According to r2SCAN meta-GGA, LaBiO4 [C2/c] has a volume of the conventional unit cell (24 atoms) of 356.8 Å³.
According to SevenNet-0+D3(BJ) (machine-learned potential), beta-MgCl2 has a unit cell volume (Z = 1) of 67.50 Å³.